When Bi1 I1 O2 Sr1 (I4mm) is calculated with r2SCAN with spin-orbit coupling, the r2SCAN spin splitting at the valence band maximum is 0.000 meV, the r2SCAN Rashba coefficient α_R at the valence band maximum is 0.00 eV Å, the spin splitting at the bottom of the conduction band with the r2SCAN meta-GGA is 404 meV, the r²SCAN conduction-band-edge Rashba constant is 1.71 eV Å and the uniaxial spin fraction at the CB edge (r2SCAN) is 50 %.